{"formula": "orthorhombic NpO2(IO3)", "sg": "Pna2_1, #33", "xc": "r2SCAN and HSE06", "static relative permittivity": 8.2}
{"formula": "orthorhombic iridium tetrafluoride", "sg": "Fdd2, #43", "xc": "r2SCAN and HSE06", "static relative permittivity": 4.5}
{"formula": "Ba4As2O", "sg": "I4mm", "xc": "r2SCAN and r2SCAN+rVV10", "static relative permittivity": 35.4}
{"formula": "rhombohedral LuBi3O6", "sg": "R-3, #148", "xc": "DFT-r2SCAN", "static relative permittivity": 33.9}
{"formula": "bixbyite indium oxide", "xc": "DFT-PBEsol", "static relative permittivity": 11.3}
{"formula": "CaAl2O4", "sg": "Cmcm", "xc": "DFT-PBEsol", "static relative permittivity": 21.1}
{"formula": "hexagonal RbCaCO3F", "sg": "P-6m2, #187", "case": "lattice fixed to that of RbSrCO3F", "xc": "DFT-r2SCAN", "static relative permittivity": 11.3}
{"formula": "Li2O", "sg": "Fm-3m", "case": "+4.5% uniaxial strain along [001], other dimensions held", "xc": "r2SCAN+D4", "static relative permittivity": 7.5, "experiment": "unstrained Li2O (Fm-3m): static permittivity 8.8 (polycrystal, 298 K)"}